Calculated properties

C2/m NbAs2(001)/F-43m CdS(110) Schottky contact; r2SCAN+rVV10 with HSE06 band edges (remark: this method failed a lab check: a barrier's change between two metals on one substrate); Ec − EF at the interface: -0.00735 eV; EF − Ev at the interface: 2.12 eV